Computed values

Formula	Functional	Electron drift velocity under an applied field of 100 kV/cm [10⁷ cm/s]
stannite-type CZGS	ensemble Monte Carlo (on r2SCAN's valleys corrected by HSE06)	0.90